Simulation summary

Q: What does SevenNet-0 (machine-learned potential) give for Li<sub>2</sub>Mg in No. 227?
A: The unit cell volume (Z = 8) is 473.2 Å³ and the volume per atom is 19.71 Å³.

Q: What does PBE+D4 give for H<sub>2</sub>ZnO<sub>2</sub> in No. 164?
A: The cell volume is 40.64 Å³ and the number of atoms in the cell is 5.

Task: estimate the PBE result for MoC in No. 216.
Answer: conventional cell volume 103.8 Å³ and number of formula units Z 4

Q: What does r²SCAN give for Cd2InGaGe2N6 in P1?
A: The volume of the conventional unit cell is 316.3 Å³ and the number of atoms in the cell is 24.